DFT results

compound; symmetry; method; remark; net moment per formula unit [μB]
monoclinic CuFe₂Ni₂Ru; C2; HSEsol; another spin order may be lower; 6.92
cubic Laves phase Co₂Ta; -; r²SCAN; -; 3.09
orthorhombic CaCuS₃Y; Cmcm; HSE06; -; 0.00
LiYMgNiAl2; Cmcm; PBE; -; 0.00
rhombohedral P₂Se₆Zn₂; R-3; r²SCAN+rVV10; -; 0.00
tetragonal CsCuPS₄; I4/mcm; r²SCAN+rVV10; -; 0.00
monoclinic B₄FeMn₄Ni; C2/m; PBEsol; "doubtful; another spin order may be lower"; 7.73
monoclinic INa₂NiO₆; C2/m; r²SCAN; -; 3.0